DFT results

At the r2SCAN+D4 level, AgAuTe (Cmcm, orthorhombic) shows a cell volume of 311.9 Å³ and a number of formula units Z of 4.

At the EAM (force field) level, Ni2AuAg (Pmm2) shows a cell volume (Z = 1) of 57.59 Å³.

At the PBEsol level, Mg₂ZnAl₂Si₃N₈ (Pm, monoclinic) shows a cell volume of 168.3 Å³ and a number of formula units Z of 1.

At the r2SCAN+D3 level, hexagonal CdSe shows a cell volume (4 atoms) of 113.6 Å³ and a volume per atom of 28.40 Å³.

According to r²SCAN, NdCoSb₂ (P4/nmm, tetragonal) has a cell volume of 189.4 Å³ and a number of atoms in the cell of 8.

At the r²SCAN level, ThP₂ (Pnma, orthorhombic) shows a cell volume (12 atoms) of 264.1 Å³ and a volume per atom of 22.01 Å³.

According to r2SCAN+D3(BJ), RuSe₂ (P4₂/mnm, tetragonal) has a cell volume (Z = 2) of 120.2 Å³ and a volume per atom of 20.04 Å³.

At the r2SCAN+D3(BJ) level, ordered Zr₀.₅Ti₀.₅MoS₄ (Cm, monoclinic) shows a cell volume of 456.0 Å³, a number of atoms in the cell of 24 and a volume per atom of 19.00 Å³.